formula & symmetry & system & method & remark & result \\
\hline
monoclinic ZrTiO₄ & C2, no. 5 & (001) biaxial strain, ε∥ = +3%, ε⊥ = 0 & rigid-ion Morse (force field) & doubtful & energy relative to the unstrained structure 33.96 meV/atom; mean biaxial stress (tension positive) 12.88 GPa \\
orthorhombic Ti₂PtSiGe & Pmc2₁, no. 26 & - & PET-OMat-S (machine-learned potential) & - & volume per atom 15 Å³/atom \\
tetragonal In₂SiTe & I-42d, no. 122 & 600 K & r2SCAN+rVV10 & - & a-axis lattice thermal conductivity of a single 100 nm grain 1.8 W/m-K; lattice thermal conductivity κL of an individual 100 nm crystallite along the b axis 1.8 W/m-K; intragrain lattice thermal conductivity along c for a grain size of 100 nm 1.4 W/m-K \\
orthorhombic Ba₂MgHfSe₅ & Cmc2₁, no. 36 & - & r2SCAN+rVV10 & - & computed minimum direct band gap with spin-orbit coupling 1.14 eV \\
a-Zn–Si–W–O (27.3 at.% Zn, 10.7 at.% Si, 3.3 at.% W and 58.7 at.% O) & - & - & r2SCAN+rVV10 & a learned potential made the glass & harmonic specific heat at 100 K 0.230 J g⁻¹ K⁻¹; harmonic specific heat at 150 K 0.325 J g⁻¹ K⁻¹; harmonic specific heat at 200 K 0.398 J g⁻¹ K⁻¹; harmonic specific heat at 250 K 0.454 J g⁻¹ K⁻¹; harmonic specific heat at room temperature 0.497 J g⁻¹ K⁻¹; harmonic specific heat at 400 K 0.557 J g⁻¹ K⁻¹ \\
cubic Cu₁₃Fe₂Ge₂S₁₆ & P-43m, no. 215 & - & r2SCAN & - & D(EF) 0.38 per eV per atom \\
monoclinic Ga₂V₃O₈ & C2/c, no. 15 & - & r2SCAN+U & - & C46 0.1 GPa \\
Sr2Mg3In4Al & P-4m2 & - & r2SCAN & - & CIE L* 80; redness (a*) -4; CIE b* -6; C*ab 7 \\
trigonal Pt₃Cu₂Zn & P-3m1, no. 164 & - & r2SCAN & - & computed band gap in the presence of spin-orbit coupling 0.00 eV \\
orthorhombic CsH₂PO₂ & Pnma, no. 62 & conduction electrons & HSE06 + spin-orbit coupling & - & Seebeck coefficient S at T = 900 K and doping concentration 1e+18 cm⁻³ -745 μV K⁻¹; Seebeck coefficient S at T = 900 K and doping concentration 1e+19 cm⁻³ -546 μV K⁻¹; Seebeck coefficient S at T = 900 K and doping concentration 1e+20 cm⁻³ -349 μV K⁻¹; Seebeck coefficient S at T = 900 K and doping concentration 1e+21 cm⁻³ -159 μV K⁻¹ \\
monoclinic Hf₂Ti₂Te₃Se₃ & Pm, no. 6 & 1/1 superlattice & HSE12 & - & computed bandgap 0.0 eV \\
monoclinic TlCr₅Se₈ & C2/m, no. 12 & - & PBEsol & - & heat of formation -0.5 eV atom⁻¹ \\
orthorhombic Y₂RhPtIn₄ & Amm2, no. 38 & - & r2SCAN & - & bare Drude plasma energy 4.08 eV; lowest principal unscreened plasma frequency 3.83 eV; lowest bulk plasmon energy 12.58 eV; Q_LSP (−ε′/ε″) at 633 nm 0.04; fraction of incident sunlight absorbed by an opaque specimen 44 %; VLT (10 nm film) 27 % \\
cubic Cs₂RuI₆ & Fm-3m, no. 225 & - & SCAN+rVV10 & doubtful: it includes the strain energy of another functional's geometry & heat of formation -1.1 eV atom⁻¹ \\
monoclinic Ga₂B₃N₅ & Cm, no. 8 & neutral missing Ga atom (VGa) (site 2 of 2), 30-atom supercell, elemental reference states & optB86b-vdW & doubtful: it includes the strain energy of another functional's geometry & energy of formation 4.9 eV \\
orthorhombic RbInSe & Cmcm, no. 63 & - & PET-MAD-S 1.6 (machine-learned potential) & - & volume per atom 34 Å³/atom \\
CaPd2Sn & R-3m & - & r2SCAN & - & volume-specific absorption cross-section σ_abs/V of a small sphere in H₂O (400–700 nm) 34 μm²/μm³; volume-specific absorption cross-section σ_abs/V of a small sphere in H₂O (700–1350 nm) 10 μm²/μm³ \\
monoclinic Ca₂Nb₂O₇ & - & - & r2SCAN & signs depend on the cell's orientation & electrooptic constant r22 18.0 pm/V; electrooptic constant r32 5.56 pm/V; electrooptic constant r61 5.27 pm/V; electrooptic constant r12 3.88 pm/V; electrooptic constant r43 1.86 pm/V; electrooptic constant r41 0.32 pm/V \\
triclinic Nb₂S₉ & P-1, no. 2 & Te at the S position (TeS) (site 5 of 9), 5.56% Te doping & r2SCAN+D3(BJ) & - & unit-cell parameter a 7.891 angstrom; b-axis lattice constant 8.128 angstrom; c 8.115 angstrom; average distance from the dopant site to its nearest neighbor 2.664 angstrom; volume change per atom 4.463 % \\
monoclinic CrPSe₂S₂ & C2/m, no. 12 & - & r2SCAN+rVV10 & - & root-mean-square displacement of Cr along one axis at 298 K 0.095 angstrom; root-mean-square displacement of P along one axis at 298 K 0.097 angstrom; root-mean-square displacement of Se along one axis at 298 K 0.099 angstrom; root-mean-square displacement of S along one axis at 298 K 0.116 angstrom \\
Sr4CaS5 & I4/mmm & - & SevenNet-l3i5+D3(BJ) (machine-learned potential) & - & heat of formation -2.3 eV atom⁻¹ \\
triclinic K₃Ge(OH)S₃·H₂O & P-1, no. 2 & - & r2SCAN & - & ΔE(VB1–VB2) 0.04 eV \\
tetragonal NiRh₅Ga₄ & P4/mmm, no. 123 & - & r2SCAN & - & net magnetic moment μ 0.2 μB per atom \\
monoclinic Ca₂V₂O₇ & C2/m, no. 12 & Li at the Ca position (Li_Ca), under the most favorable growth conditions for the defect & r2SCAN with HSE06 band edges & - & formation energy (EF = Eg/2) 1.04 eV \\